compound	symmetry	functional	K0 [GPa]	experiment
ordered PbSe0.25S0.75	R-3m, rhombohedral	r2SCAN meta-GGA	56	-
Pd3TlH	Pm-3m, cubic	r2SCAN meta-GGA	151	-
Li3H2	R-3m, rhombohedral	r²SCAN+rVV10	27	-
CaGa2P2	P63/mmc, hexagonal	r²SCAN+rVV10	74	-
Cu2GaBTeSe3	P1, triclinic	DFT (PBEsol)	78	-
LaZrIr	P4/nmm, tetragonal	r²SCAN+D4	101	-
C2H2Cl2Cu2N3	Pnna, orthorhombic	r²SCAN+rVV10	35	-
cubic GaSb	-	r²SCAN+rVV10	56	bulk modulus = 56.35 GPa (cubic, 298 K)
Na3OsO5	P3121, trigonal	r2SCAN meta-GGA	50	-
Ni2Pd3	I4/mmm	r2SCAN meta-GGA	192	-
RbKZrCl3F3	P-3, trigonal	r2SCAN meta-GGA	13	-
Sc4IrAl	F-43m, cubic	r2SCAN meta-GGA	86	-
TmMn12	I-4m2	r2SCAN meta-GGA	68	-
AlVO4	Cmcm, orthorhombic	r2SCAN meta-GGA	122	-
InNiSb	F-43m, cubic	DFT (PBEsol)	96	-
LaRuPd2Al4	R-3m	r2SCAN meta-GGA	104	-